{"formula": "wurtzite MgTe", "xc": "DFT (LDA)", "unit cell volume [Å³]": 129.3, "number of formula units Z": 2}
{"formula": "Sc2S2Se", "sg": "I-4m2", "xc": "DFT (LDA)", "volume of the conventional unit cell [Å³]": 228.1, "number of formula units Z": 2}
{"formula": "Hf3W2Tc4Zn", "sg": "R3m", "xc": "DFT-r2SCAN", "volume of the unit cell (hexagonal axes, 90 atoms) [Å³]": 1521, "volume per atom [Å³]": 16.90}
{"formula": "hcp Co", "xc": "MS2", "volume of the conventional unit cell [Å³]": 21.46, "number of atoms in the cell": 2, "volume per atom [Å³]": 10.73}
{"formula": "Rb3V(O2)4", "sg": "I-42m", "xc": "r²SCAN+U", "unit cell volume (Z = 2) [Å³]": 381.8, "volume per atom [Å³]": 15.91}
{"formula": "CaAg2SiF8", "sg": "P2/m", "xc": "DFT-r2SCAN", "unit cell volume [Å³]": 169.6, "number of formula units Z": 1, "volume per atom [Å³]": 14.13}
{"formula": "Ta6NiPd", "sg": "Pm-3", "xc": "DFT-r2SCAN", "cell volume [Å³]": 134.0, "number of atoms in the cell": 8, "volume per atom [Å³]": 16.75}
{"formula": "Ni4P11", "sg": "Cm", "xc": "DFT-r2SCAN", "unit-cell volume (30 atoms) [Å³]": 459.9}
{"formula": "PtPb2", "sg": "Fm-3m", "xc": "HSE12s+SOC", "conventional cell volume (Z = 4) [Å³]": 301.4, "volume per atom [Å³]": 25.12}
{"formula": "Tm6Ni16Zn7", "sg": "Fm-3m", "xc": "DFT-r2SCAN", "cell volume [Å³]": 1644, "number of atoms in the cell": 116}
{"formula": "In2W3O12", "sg": "Pbcn", "xc": "DFT-HSE06", "unit-cell volume [Å³]": 1297, "number of formula units Z": 4, "volume per atom [Å³]": 19.08}
{"formula": "A15 Cr3Si", "xc": "DFT (LDA)", "unit-cell volume [Å³]": 86.98, "number of atoms in the cell": 8, "volume per atom [Å³]": 10.87}